At the r²SCAN+rVV10 level, Au2 S3 Sn1 (Cmc2₁) shows an electron effective mass along the b axis of 0.42 m₀, a conduction-band effective mass along c of 0.47 m₀ and an electron effective mass along a of 0.79 m₀.